Computed values

| crystal | space group | method | result |
|---|---|---|---|
| Cs2FeCdC6N6 | Fm-3m | SevenNet-0 (machine-learned potential) | unit cell volume (Z = 4) 1256 Å³ |
| CeNiAl4 | Cmcm | HSE | unit cell volume 412.9 Å³; number of atoms in the cell 24; volume per atom 17.20 Å³ |
| alpha-tungsten diphosphide | - | MACE-MPA-0 (machine-learned potential) | unit cell volume 178.7 Å³; number of formula units Z 4 |
| Ga4 In1 Mg1 Se8 | F-43m | HSE | unit cell volume (56 atoms) 1315 Å³ |
| Hf5TaN6 | P2/m | vdW-DF-cx | unit cell volume 136.6 Å³; number of atoms in the cell 12 |
| Ba1 Ca1 La1 Nb1 O6 | Cm | GGA-PBEsol | unit cell volume 297.7 Å³; number of atoms in the cell 20; volume per atom 14.88 Å³ |
| Ba6 O8 Pb1 | Fm-3m | r²SCAN | unit cell volume (Z = 4) 1280 Å³; volume per atom 21.34 Å³ |
| Co1 Fe1 Ge2 Sc4 Si2 | Cm | HSE | unit cell volume 326.1 Å³; number of atoms in the cell 20 |